DFT results

rocksalt AlAs (space group Fm3̄m, #225); PET-OMat-S (machine-learned potential); unit cell volume (8 atoms) 149.5 Å³
ordered CdSe₀.₇₅Te₀.₂₅ (space group Pm, #6); revTPSS; cell volume V (8 atoms) 245.0 Å³
LuYO₃ (space group R3̄c, #167); PBEsol; unit cell volume (hexagonal axes) 405.1 Å³; number of formula units Z 6
ordered Ba₀.₅Ca₀.₅ZnGe (space group Imm2, #44); PBEsol; unit cell volume (24 atoms) 578.9 Å³